Calculations on Au1 F6 Pt1 (C2/c) with r2SCAN yield a computed slope of the minimum direct gap vs. ln(V/V_0) of -0.42 eV, a log-log slope of magnetic moment versus volume of 0.04 and an incompressibility K of 16.0 GPa.